PtSe₂ [R3̄m], hole-type charge carriers; HSE06 with spin–orbit coupling; thermopower S with 1e+18 carriers/cm³ at 900 K: -158 μV K⁻¹; thermopower S with 1e+19 carriers/cm³ at 900 K: -11 μV K⁻¹; thermopower S with 1e+20 carriers/cm³ at 900 K: 223 μV K⁻¹; thermopower S with 1e+21 carriers/cm³ at 900 K: 78 μV K⁻¹
Na₂SrSeS [P3̄m1], (2+2) SL; PET-OMat-S (machine-learned potential); heat of formation: -1.5 eV per atom
YPdPtAl [P3̄m1]; DFT-r2SCAN; imaginary dielectric function ε2 (interband only) at 0.5 eV: 99; imaginary dielectric function ε2 (interband only) at 0.75 eV: 50; imaginary dielectric function ε2 (interband only) at 1 eV: 28; imaginary dielectric function ε2 (interband only) at 1.25 eV: 17; imaginary dielectric function ε2 (interband only) at 1.5 eV: 15; imaginary dielectric function ε2 (interband only) at 2 eV: 8.5
InAl3N4 [Cm], Al vacancy, site 2a at 0.75 0 0.09, in equilibrium with the phases into which the crystal would decompose; r²SCAN with HSE06 band edges (remark: further charges may be stable); charge-state +3 formation energy (EF at the VB maximum): 4.15 eV; charge-state +2 formation energy (EF at the VB maximum): 4.55 eV; charge-state 0 formation energy (EF at the VB maximum): 5.91 eV; charge-state -1 formation energy (EF at the VB maximum): 7.24 eV; charge-state -2 formation energy (EF at the VB maximum): 9.05 eV; charge-state -3 formation energy (EF at the VB maximum): 11.53 eV
AgRh(SO4)2 [C2/m], holes; r²SCAN with spin–orbit coupling; maximum PF/τ at 300 K: 14 ×10¹⁰ W/(m K² s); maximum PF/τ at 600 K: 24 ×10¹⁰ W/(m K² s); maximum PF/τ at 900 K: 26 ×10¹⁰ W/(m K² s)
V₂PdAuS₄ [P3̄1m]; DFT-r2SCAN; calculated band-gap energy: 0.0 eV
Y₈C₃OS₃ [R3̄m]; DFT-r2SCAN; unscreened Drude ħω_p: 2.87 eV; minimum principal-axis bare plasma energy ħω_p,min: 2.57 eV; lowest plasmon energy: 13.53 eV; solar energy absorption of an opaque layer: 65 %; light transmittance τv of a 10 nm layer: 50 %; hyperbolic bandwidth: 0.00 eV
ScNi₂Zn [P4/mmm], neutral V(Ni), supercell of 32 atoms; HSE12; near-Fermi-level density of states (DOS, window half-width ≈ 0.4 eV): 0.240 states/eV per atom
Na3Np2TaN6 [C2/m]; r²SCAN shifted to the HSE06 gap; calculated energy difference ΔE (absorption onset minus band gap): 0.14 eV; direct-transition absorption onset at α = 10 × 10⁴ cm⁻¹: 0.75 eV; absorption coefficient at 589 nm from direct transitions: 8.6 per μm; maximum theoretical PV efficiency for a 0.5-micrometer-thick absorber (direct absorption only): 16.7 %
ReB [P6₃/mmc]; DFT-r2SCAN; heat of formation: 0.1 eV per atom
Li2AgIn [F-43m]; DFT-r2SCAN; incompressibility: 49 GPa
Na₄MnCl₆F [I4̄m2]; r²SCAN+U+rVV10; convex hull distance ΔE_hull: 128 meV/atom; volumetric mass density: 2.16 g/cc
La₄IrSe₃ [Cmmm]; r²SCAN+rVV10; product of resistivity and electron mean free path along the least favourable axis: 30.0 ×10⁻¹⁶ Ω m²
AgMg2GaSe4 [I-42m], electrons; HSE06 with spin–orbit coupling; thermopower S with 1e+18 carriers/cm³ at 900 K: -418 μV K⁻¹; thermopower S with 1e+19 carriers/cm³ at 900 K: -227 μV K⁻¹; thermopower S with 1e+20 carriers/cm³ at 900 K: -82 μV K⁻¹
RbAgSe₄ [P2₁2₁2₁]; r²SCAN+rVV10; Pugh's ratio B/G: 1.81; longitudinal sound velocity: 2.63 km s⁻¹; transverse acoustic velocity: 1.48 km s⁻¹; average sound speed v_avg: 1.65 km s⁻¹; Debye temperature θD: 161 K; amorphous limit of the lattice thermal conductivity: 0.34 W/(m K)
P6̄m2 TaN(112̄0)/P1̄ CaGe₂O₅(101̄) interface; r²SCAN+rVV10 with HSE06 band edges (remark: this method failed a lab check: a barrier's change between two metals on one substrate); Schottky barrier height for electrons: 1.70 eV; Schottky barrier height for holes: 2.97 eV
P4̄m2 AlInAs₂(100) [zincblende (110)]/F4̄3m NbFeSb(110); r²SCAN+rVV10 with HSE06 band edges; valence band offset of AlInAs₂ with respect to NbFeSb: -0.645 eV; conduction band offset of AlInAs₂ with respect to NbFeSb: -0.502 eV
TiFe₄Rh [F4̄3m]; r²SCAN with spin–orbit coupling; orbital moment of Ti for a-axis magnetisation: -0.035 μB; orbital moment of Fe for a-axis magnetisation: 0.049 μB; orbital moment of Rh for a-axis magnetisation: 0.092 μB
Ta₂NiRuSn₂ [I4̄2d]; DFT-r2SCAN; highest LO frequency of the IR-active modes: 277 cm⁻¹
Rh₅Ge₃(120) [Pbam]; DFT-r2SCAN; work function φ: 4.7 eV
Ta₃SeI₇ [P6₃mc]; r²SCAN+rVV10; calculated electronic band gap of a single layer: 0.87 eV; calculated monolayer direct band gap: 0.88 eV
Sr₂GaAsSe₅ [Cmc2₁]; r²SCAN+rVV10; occupation n_4s per Ga atom: 1.0; occupied Ga 4s band centre relative to the VBM: -7.23 eV; occupation n_4p per Ga atom: 1.8; occupation n_4s per As atom: 1.9; occupied As 4s band centre relative to the VBM: -9.98 eV; occupation n_4p per As atom: 2.6
TeO2 [Pmc21], holes; HSE06 with spin–orbit coupling; thermopower S with 1e+18 carriers/cm³ at 600 K: 679 μV K⁻¹; thermopower S with 1e+19 carriers/cm³ at 600 K: 481 μV K⁻¹; thermopower S with 1e+20 carriers/cm³ at 600 K: 285 μV K⁻¹; thermopower S with 1e+21 carriers/cm³ at 600 K: 112 μV K⁻¹
AgAlP2S6 [C2]; r²SCAN+rVV10; average Bader volume of Ag: 17.9 Å3; average Bader volume of Al: 5.0 Å3; average Bader volume of P: 11.1 Å3; average Bader volume of S: 26.3 Å3